Computed values

Sr3Mg2In9 [Immm, No. 71] was studied in r2SCAN meta-GGA, where its unscreened Drude plasma energy equals 4.13 eV, its lowest principal unscreened plasma frequency equals 3.78 eV, its lowest plasmon energy ħω_pl equals 11.12 eV, its plasmonic figure of merit −ε′/ε″ at 633 nm equals 0.10, its solar energy absorption of an opaque layer equals 35 % and its light transmittance τv of a 10 nm layer equals 15 %. RbLi2YCl6 [R-3] (at 4 GPa) was studied in HSE06+BSE, where its binding energy of the lowest Q = 0 exciton equals 1.712 eV, its photon energy of the first optically allowed exciton resonance equals 5.267 eV and its n(589 nm) with excitonic effects equals 1.816. Within r2SCAN meta-GGA, Pd7ZnSb2 [I4/mmm, No. 139] is found to have a Sb NQCC (absolute value) of 117 MHz and a highest Sb NQR frequency of 35.0 MHz. YTiTaO6 [P21/c] was studied in r2SCAN meta-GGA, where its bulk modulus K equals 170 GPa. Ag4CuCl5 [R3m, No. 160] was studied in DFT (PBEsol) (remark: doubtful: the gap is so narrow that the bands may be inverted), where its CBM effective mass equals 0.22 m_e. a monoclinic Nb2O5 (100)/rhombohedral Sb2TeSe2 (0001) stack was studied in r2SCAN+rVV10 with HSE06 band edges, where its hole barrier from the film into the substrate equals -3.49 eV. Within r2SCAN meta-GGA, CaPbIn2O6 [R3, No. 146] is found to have a Pb 6s orbital occupancy per atom of 0.9, an occupied Pb 6s band centre relative to the VBM of -6.43 eV, a Pb 6p orbital occupancy per atom of 0.9, an occupied Pb 6p band centre relative to the VBM of -2.80 eV, an In 5s orbital occupancy per atom of 0.6 and an occupied In 5s band centre relative to the VBM of -4.36 eV. Within r2SCAN meta-GGA, Sr5GeSi2 [I4/mcm, No. 140] is found to have an average Sr Bader charge of 1.26 e, an average Ge Bader charge of -2.56 e and an average Si Bader charge of -1.88 e. Within r2SCAN meta-GGA, Sc5Se6 [C2/m] is found to have an elastic stiffness constant C44 of 59.1 GPa, an elastic stiffness constant C55 of 59.5 GPa, an elastic stiffness constant C66 of 48.5 GPa, an elastic stiffness constant C15 of -17.5 GPa, an elastic stiffness constant C25 of 16.7 GPa and an elastic stiffness constant C35 of -0.4 GPa. Within HSEsol, NiWSe4 [P2/c, No. 13] (remark: doubtful: a missing or small moment may come from starting with too little spin, or none) is found to have a DOS within ~0.4 eV of EF of 0.452 states/eV per atom. Within r2SCAN+rVV10, C15H14N4O [P-1] is found to have a mean atomic volume of 9.1 Å³ per atom. Rh2O3(II)-type chromia was studied in r2SCAN+U, where its Bader volume averaged over Cr sites equals 7.8 Å3 and its Bader volume averaged over O sites equals 10.5 Å3.